Computed values

Compound  Space group  Functional  Instantaneous local moment by DMFT [μB]  Lasting local moment by DMFT [μB]  Paramagnet's gap by DMFT [eV]
Ca5Cu6O12  P2/c  PBEsol+DMFT at 600 K, paramagnetic  0.938  0.82  0.0